## SrZr3N3S2F in #38
DFT (r2SCAN) results
magnetic moment: 0.00 μ_B/atom

## MnNi15Sb4 in #123
DFT (r2SCAN) results
magnetic moment: 0.34 μ_B/atom

## BaCa3Pt in #221
DFT (r2SCAN) results
magnetic moment: 0.10 μ_B/atom

## Li2Ba3Pb5 in #127
DFT (r2SCAN) results
magnetic moment: 0.00 μ_B/atom

## Hf3CrMn2Si6 in Immm
DFT (PBE) results
magnetic moment: 0.00 μ_B/atom

## AlHf2O3 in #38
DFT (r2SCAN) results
magnetic moment: 0.00 μ_B/atom

## Tl3CoCl5 in #140
r2SCAN+U+rVV10 results
magnetic moment: 0.00 μ_B/atom

## SrCuP2O7 in #14
DFT (r2SCAN) results
magnetic moment: 0.00 μ_B/atom

## Y3AlN4 in #31
DFT (r2SCAN) results
magnetic moment: 0.00 μ_B/atom

## RhSb2 in #58
r2SCAN+rVV10 results
magnetic moment: 0.00 μ_B/atom

## K2AlF5 in #123
DFT (r2SCAN) results
magnetic moment: 0.00 μ_B/atom

## RbTiF5 in #74
DFT (r2SCAN) results
magnetic moment: 0.00 μ_B/atom

## CoNi2Hg in P4/mmm, on the lattice of CoNi2Zn
PBEsol+SOC results
magnetic moment: 0.61 μ_B/atom

## ZnInSbSe in #160
HSE06+D3 results
magnetic moment: 0.00 μ_B/atom

## murchisite (Cr5S6) in #163
DFT (r2SCAN) results
magnetic moment: 0.31 μ_B/atom
lab value: saturation moment per atom 0.05 μB (ordered NiAs type, maximum value, in ferrimagnetic state above 158 K)

## Bi5In2O12 in #12
DFT (r2SCAN) results
magnetic moment: 0.05 μ_B/atom

## GdScS3 in #62
AM05 results
remark: in its own antiferromagnetic order
magnetic moment: 0.00 μ_B/atom

## CaLa2IrO6 in #148, lattice parameters set to CaLa2CoO6 values
vdW-DF-cx results
magnetic moment: 0.10 μ_B/atom

## Sb4Te3Se3 in #8
HSE06+D3 results
magnetic moment: 0.00 μ_B/atom

## Rb2Sn2O3 in R-3m
r2SCAN+rVV10 results
magnetic moment: 0.00 μ_B/atom

## Li2TiWN4 in #7
DFT (r2SCAN) results
magnetic moment: 0.00 μ_B/atom

## MnTe in #129
PBEsol+SOC results
remark: not the ground state
magnetic moment: 0.83 μ_B/atom

## CoCuAl3 in #160, (11-20) face, 6.8 Å thick film
DFT (r2SCAN) results
magnetic moment: 0.33 μ_B/atom

## SrRu(PO4)2 in #12
DFT (r2SCAN) results
magnetic moment: 0.00 μ_B/atom

## SnSe in #11
hybrid DFT (HSE06) results
magnetic moment: 0.00 μ_B/atom

## Cu2Si2As3P in #31
DFT (r2SCAN) results
magnetic moment: 0.00 μ_B/atom

## NaUBr6 in #5
r2SCAN+U results
magnetic moment: 0.00 μ_B/atom

## Ru2VO5 in #141
r2SCAN+U results
magnetic moment: 0.12 μ_B/atom

## Rb4H4Te2O10·10H2O in P-1
r2SCAN+rVV10 results
magnetic moment: 0.00 μ_B/atom

## rhombohedral BiFeO3 in R3c, -3% biaxial strain in the (0001) plane
LAK results
magnetic moment: 0.00 μ_B/atom
lab value: BiFeO3 (perovskite): saturation moment per atom 0.01 μB (in a saturating field, 5 K, weak ferromagnetism of canted antiferromagnet, epitaxial film, SQUID magnetometry)

## FeCo4Al in P3m1
r2SCAN+rVV10 results
magnetic moment: 1.61 μ_B/atom

## Mn2VAl in #225
DFT (r2SCAN) results
magnetic moment: 1.04 μ_B/atom
lab value: saturation moment per atom 0.485 μB (L21, 5 K)